Computed values

When cesium-site barium in CsNaTiO3 in No. 63 is calculated with r2SCAN with HSE06 band edges (remark: further charges may be stable), the emission FWHM at 300 K for hole capture in charge state 0 is 0.65 eV.

When Mo on V's site in LaV3O9 in P21/m (site 4f at 0.44 0.57 0.3) is calculated with r2SCAN with HSE06 band edges, the emission FWHM at 300 K for hole capture in charge state 0 is 0.53 eV.

When nitrogen-site carbon in BaMg3TiN4 in No. 8 (2a (0.62, 0, 0.37)) is calculated with r2SCAN with HSE06 band edges, the PL band width W(300 K) for electron capture by the 0 state is 0.46 eV.

When strontium-site lithium in Sr7Hf(BO3)6 in No. 148 (18f lattice site located at 0.04, 0.46, 0.32) is calculated with r2SCAN with HSE06 band edges (remark: further charges may be stable), the PL band width W(300 K) for electron capture by the 0 state is 0.84 eV.

We ran r2SCAN with HSE06 band edges on antisite aluminum on the silicon sublattice in MgAl2SiN4 in No. 121 (remark: further charges may be stable) and found that its PL band width W(300 K) for electron capture by the 0 state is 0.58 eV.

We ran r2SCAN with HSE06 band edges on indium-site magnesium in strontium indate in No. 62 (4c position, (x, y, z) = (0.07, 0.25, 0.39)) and found that its PL band width W(300 K) for electron capture by the 0 state is 0.68 eV.

When sulfur-site chlorine in DyPS4 in No. 142 (on the 32g position, fractional coordinates 0.09, 0.11, 0.0) is calculated with r2SCAN with HSE06 band edges (remark: further charges may be stable), the emission FWHM at 300 K for hole capture in charge state -1 is 0.49 eV.

We ran r2SCAN+rVV10 with HSE06 band edges on interstitial tellurium in CaAl2Te4 in No. 125 and found that its emission FWHM at 300 K for hole capture in charge state +1 is 0.38 eV.

When interstitial H in Li5ReO6 in C2/m is calculated with r2SCAN with HSE06 band edges (remark: further charges may be stable), the emission FWHM at 300 K for hole capture in charge state 0 is 0.69 eV.

When N on O's site in HfV2O7 in Pa-3 (site 4b at 0.5 0.5 0.5) is calculated with r2SCAN with HSE06 band edges, the PL band width W(300 K) for electron capture by the 0 state is 0.71 eV.

We ran r2SCAN with HSE06 band edges on oxygen-site nitrogen in normal spinel magnesium orthotitanate in No. 227 and found that its PL band width W(300 K) for electron capture by the 0 state is 0.67 eV.

We ran r2SCAN with HSE06 band edges on a calcium vacancy defect in rhombohedral alite (tricalcium silicate) (9b site (0.17, 0.83, 0.78)) (remark: The perfect crystal gains by a distortion that a defect or a carrier set off in another calculation, so it is probably unstable at 0 K, and these numbers are for the undistorted form) and found that its PL band width W(300 K) for electron capture by the -1 state is 0.71 eV.

We ran HSE on C on N's site in α-Si3N4 in P31c (site 2a at 0 0 0.29) and found that its PL band width W(300 K) for electron capture by the 0 state is 0.72 eV.

When interstitial H in Ca3WO6 in R-3 is calculated with r2SCAN with HSE06 band edges, the emission FWHM at 300 K for hole capture in charge state 0 is 0.71 eV.

We ran r2SCAN+rVV10 with HSE06 band edges on sulfur-site fluorine in Rb3Ac2BiS6 in No. 12 (on the 8j site with fractional coordinates 0.23, 0.34, 0.71) and found that its emission FWHM at 300 K for hole capture in charge state 0 is 0.58 eV.

We ran r2SCAN with HSE06 band edges on Ga on Sn's site in Ca2Al2Sn2O9 in Pbcn and found that its PL band width W(300 K) for electron capture by the 0 state is 0.71 eV.

When P vacancy in Mg2SnSiP4 in I-4 is calculated with r2SCAN with HSE06 band edges, the emission FWHM at 300 K for hole capture in charge state 0 is 0.32 eV.

When N on O's site in CaV2O6 in C2/m (site 4i at 0.25 0 0.4) is calculated with r2SCAN with HSE06 band edges (remark: further charges may be stable), the emission FWHM at 300 K for hole capture in charge state -1 is 0.60 eV.

When an arsenic vacancy defect in BeZnSi2As4 in No. 82 is calculated with r2SCAN with HSE06 band edges, the PL band width W(300 K) for electron capture by the 0 state is 0.30 eV.

We ran r2SCAN with HSE06 band edges on tin-site chromium in Be2SnSiAs4 in No. 82 and found that its emission FWHM at 300 K for hole capture in charge state -1 is 0.21 eV.

We ran r2SCAN with HSE06 band edges on an interstitial copper atom in alpha-quartz silica in No. 154 and found that its emission FWHM at 300 K for hole capture in charge state -1 is 0.77 eV.

When Cl on O's site in InNbO4 in P2/c (site 4g at 0.24 0.12 0.6) is calculated with r2SCAN with HSE06 band edges, the emission FWHM at 300 K for hole capture in charge state 0 is 0.62 eV.

We ran r2SCAN with HSE06 band edges on interstitial lithium in Li7NbO6 in No. 146 (remark: further charges may be stable; The perfect crystal gains by a distortion that a defect or a carrier set off in another calculation, so it is probably unstable at 0 K, and these numbers are for the undistorted form) and found that its emission FWHM at 300 K for hole capture in charge state 0 is 0.74 eV.

When interstitial silicon in triclinic CaSi2O5 is calculated with r2SCAN with HSE06 band edges, the PL band width W(300 K) for electron capture by the +3 state is 0.90 eV.

We ran r2SCAN with HSE06 band edges on gallium-site molybdenum in gallium arsenide and found that its emission FWHM at 300 K for hole capture in charge state 0 is 0.25 eV.

We ran r2SCAN with HSE06 band edges on strontium-site lithium in monoclinic Sr2ScSbO6 and found that its PL band width W(300 K) for electron capture by the 0 state is 0.66 eV.

We ran r2SCAN with HSE06 band edges on aluminum-site silicon in MgAl2TiO6 in No. 146 (3a (0, 0, 0.21)) and found that its emission FWHM at 300 K for hole capture in charge state 0 is 0.48 eV.

When Ni on Be's site in BaBe2Si2O7 in Pmn21 is calculated with r2SCAN with HSE06 band edges, the emission FWHM at 300 K for hole capture in charge state -1 is 0.84 eV.

We ran r2SCAN with HSE06 band edges on phosphorus-site carbon in LaSiP3 in No. 14 (Wyck. 4e, frac. coords [0.16, 0.06, 0.46]) (remark: further charges may be stable) and found that its emission FWHM at 300 K for hole capture in charge state -1 is 0.27 eV.

We ran r2SCAN with HSE06 band edges on Si on As's site in AgAsTeO6 in P-31c (remark: further charges may be stable) and found that its PL band width W(300 K) for electron capture by the 0 state is 0.34 eV.

We ran r2SCAN with HSE06 band edges on Br on Te's site in marcasite-type RuTe2 in Pnnm and found that its PL band width W(300 K) for electron capture by the +1 state is 0.21 eV.

When Mg on Sm's site in RbSmO2 in R-3m is calculated with r2SCAN with HSE06 band edges (remark: further charges may be stable), the PL band width W(300 K) for electron capture by the 0 state is 0.60 eV.